Calculated properties

Compound  Space group  System  Method  Remark  E<sub>form</sub> [eV]
strontium orthostannate  Pbam  neutral vacant Sn site (VSn), 28-atom cell, from the pure elements  r²SCAN+rVV10  doubtful: it includes the strain energy of another functional's geometry  11.02
Zn<sub>3</sub>MgS<sub>2</sub>Te<sub>2</sub>  Pm  neutral vacant Te site (VTe) (next to 1 Mg and 3 Zn), 32-atom cell, from the pure elements  rMS-RPBEl  doubtful: it includes the strain energy of another functional's geometry  2.21
Cu3PS4  Pmn21  neutral S vacancy, site 2a at 0 0.14 0.62, S-rich  r2SCAN  -  1.78
InAu<sub>4</sub>  C2/m  neutral Kr interstitial defect (Kr<sub>i</sub>), 30-atom cell, In-rich  r2SCAN  -  5.88